Calculated properties

Formula  Space group  Theory  Result
tetragonal PtCu5Au4  P4/mmm  r2SCAN  shortest Pt–Cu distance 2.61 angstrom; shortest Cu–Au distance 2.69 angstrom
Mg7Al22O40  Cm  r2SCAN  shortest Al–O distance 1.71 angstrom; shortest Mg–O distance 1.90 angstrom
Cs4KCd3F12  Im-3m  r2SCAN  shortest Cd–F distance 2.08 angstrom; shortest K–F distance 2.47 angstrom; shortest Cs–F distance 3.22 angstrom
tetragonal TbAgSe2  I41md  r2SCAN  shortest Ag–Se distance 2.83 angstrom; shortest Tb–Se distance 2.84 angstrom
tetragonal V5MoFe4  P4/mmm  r2SCAN  shortest V–Fe distance 2.56 angstrom; shortest V–Mo distance 2.60 angstrom
orthorhombic WCo2Rh  Cmcm  r2SCAN  shortest W–Co distance 2.52 angstrom; shortest Co–Rh distance 2.55 angstrom
rhombohedral BaReCl6  R-3  r2SCAN+rVV10  shortest Re–Cl distance 2.36 angstrom; shortest Ba–Cl distance 3.12 angstrom
orthorhombic U(BH4)4  Cmcm  r2SCAN+rVV10  shortest B–H distance 1.19 angstrom; shortest U–H distance 2.28 angstrom
tetragonal ZrAg4  I4/m  r2SCAN  shortest Ag–Ag distance 2.92 angstrom; shortest Zr–Ag distance 2.93 angstrom
hexagonal Ba3CrS5  P63/mcm  r2SCAN  shortest Cr–S distance 2.47 angstrom; shortest Ba–S distance 3.05 angstrom; shortest S–S distance 3.05 angstrom
monoclinic Sc3Zr2  C2/c  r2SCAN  shortest Sc–Zr distance 3.15 angstrom; shortest Sc–Sc distance 3.16 angstrom
hexagonal V5Si3  P63/mcm  r2SCAN  shortest V–V distance 2.40 angstrom; shortest V–Si distance 2.46 angstrom